DFT results

Within PBEsol+SOC, hexagonal WCoP2 in P6_3/mmc is found to have a room-temperature resistivity of 27.0 μΩ·cm.

Within r2SCAN, orthorhombic ZnPdP2O7 (0 1 0) in Imma is found to have a surface energy per unit area of 0.76 J m⁻².

perovskite erbium orthochromite was studied in r2SCAN+U, where its Er-projected mean phonon frequency equals 135 cm⁻¹, its Cr-projected mean phonon frequency equals 333 cm⁻¹ and its O-projected mean phonon frequency equals 457 cm⁻¹.

Within r2SCAN+SOC, hexagonal ordered Sr0.5Ca0.5P in P-62m (remark: The undoped crystal's own electrons and holes change the coefficient by 10 μV/K or more up to 10¹⁹ per cm³ at 900 K, and the second set's often at heavier doping and lower temperature too. Those values hang on the gap, and on giving electrons and holes the same relaxation time. r2SCAN usually makes a gap too narrow. HSE06 gives these bands a gap of 1.11 eV) is found to have an undoped conductivity σ along lattice vector a divided by scattering time τ at 600 K of 0.0025 ×10¹⁸ per Ω m s, an undoped conductivity σ along lattice vector a divided by scattering time τ at 900 K of 0.054 ×10¹⁸ per Ω m s, an undoped conductivity σ along lattice vector c divided by scattering time τ at 600 K of 0.013 ×10¹⁸ per Ω m s and an undoped conductivity σ along lattice vector c divided by scattering time τ at 900 K of 0.29 ×10¹⁸ per Ω m s.

Within r2SCAN, tetragonal YMg4Rh2 in P4_2/mnm is found to have a plasma frequency of 4.34 eV, a square root of the mean-square Fermi velocity of 5.24 ×10⁵ m/s, an interconnect figure of merit ρλ of 15.3 ×10⁻¹⁶ Ω m², a lowest plasma frequency ωp of 4.09 eV, an ωp,max of 4.79 eV and a ρ × λ (best axis) of 12.4 ×10⁻¹⁶ Ω m².

Within r2SCAN+rVV10, a-Si0.5P0.2Ti0.16B0.14O2.03 (remark: a learned potential made the glass) is found to have a ρ of 2.454 g/cc, an elastic modulus of 56.937 GPa, a mean coordination of the cations of 4.015, a mean bond length of 1.622 Å and an energy of formation of -2.812 eV atom⁻¹.

tetragonal ordered Mg0.5Zn0.5Rh2Al in P4/mmm was studied in r2SCAN, where its C_abs/V of a small sphere in water (400–700 nm) equals 20 μm²/μm³ and its C_abs/V of a small sphere in water (700–1350 nm) equals 7.5 μm²/μm³.

Within r2SCAN+rVV10, triclinic NiSi2Se5F in P-1 is found to have a formation energy of -0.76 eV atom⁻¹.

Within r2SCAN, orthorhombic ScPd2Si2 in Cmc2_1 is found to have a mean atomic volume of 16.0 Å^3/atom.

Within r2SCAN, cubic K2Sn2O3 (remark: signs depend on the cell's orientation) is found to have a linear electrooptic coefficient r41 (ionic term) of 0.17 pm/V.

Within r2SCAN, Ru4RhPt4 in I4/mmm is found to have an imaginary dielectric function ε2 (interband only) at 3 eV of 19 and an imaginary dielectric function ε2 (interband only) at 5 eV of 4.9.

rhombohedral Y2MnSnO6 in R3 was studied in r2SCAN+U, where its spontaneous polarisation equals 76.4 μC/cm², its upper bound on the polarization switching barrier equals 84.6 meV atom⁻¹, its upper bound on the polar well depth equals 45.7 meV atom⁻¹, its upper bound on the ideal switching field equals 45.0 MV/cm and its energy of the nonpolar reference structure relative to the polar phase equals 45.7 meV atom⁻¹.

Within r2SCAN, tetragonal ScZrInGa in P4mm is found to have an intensity reflection coefficient at 450 nm of 49 %, an intensity reflection coefficient at 550 nm of 50 %, an intensity reflection coefficient at 633 nm of 50 % and an intensity reflection coefficient at 650 nm of 49 %.

Within r2SCAN, cubic In4As3N in Pm-3m (remark: doubtful: the cell and its end members may not have kept one structure) is found to have a ΔE_mix vs. Fm-3m InN and Fm-3m InAs of 294.4 meV atom⁻¹.

Within r2SCAN, triclinic IrP3O9 (0 0 1) in P-1 (top layer a half-occupied layer of Ir, then O) is found to have a theoretical band gap at the surface of 0.33 eV.

hexagonal MgZr4SnC2 in P-6m2 was studied in r2SCAN, where its intensity reflection coefficient at 450 nm equals 40 %, its intensity reflection coefficient at 550 nm equals 45 %, its intensity reflection coefficient at 633 nm equals 50 % and its intensity reflection coefficient at 650 nm equals 52 %.

Within r2SCAN with HSE06 band edges, F_O in sillenite-type Bi12GeO20 (Wyckoff 8c, x = 0.3, y = 0.3, z = 0.3, in the chemical potential limit that most favors the defect) is found to have a midgap formation energy of -0.15 eV.

Within PET-OMAD-S (machine-learned potential), trigonal ordered AlP0.5As0.5 in P3m1 is found to have a lowest optical-branch frequency at the BZ center (negative for an imaginary mode) of 78.04 cm⁻¹, an orientation-averaged phonon thermal conductivity at 300 K of 42.69 W/mK, a κph(300 K) perpendicular to the c axis of 46.94 W/mK, a lattice thermal conductivity parallel to c (300 K) of 34.20 W/mK and a mean κ_lat of the monoisotopic crystal at T = 300 K of 42.69 W/mK.

Within r2SCAN+SOC, C4H14Cl2N2Pd in P21/c is found to have a r2SCAN+SOC band gap of 2.66 eV.

WSi2(110) (I4/mmm)/BaO2H2(10-1) (P2_1/c) was studied in r2SCAN+rVV10 (remark: this method failed a lab check: work of separation), where its ideal work of separation (W_sep) equals 1.07 J m⁻².

rhombohedral Sn2HfSiO6 in R3 (-3% equibiaxial strain in (0001)) was studied in HSE06, where its theoretical energy band gap equals 2.55 eV.

Within HSE06, InGaPSb in P21/m is found to have a mean atomic volume of 23.1 Å^3/atom.

orthorhombic KIn(TeO3)2 in Pnma was studied in r2SCAN, where its theoretical minimum direct energy gap equals 3.35 eV and its theoretical band gap with SOC equals 3.34 eV.

trigonal MnHfBr6 in P-31c was studied in r2SCAN+U+rVV10, where its mean atomic volume equals 29.8 Å^3/atom.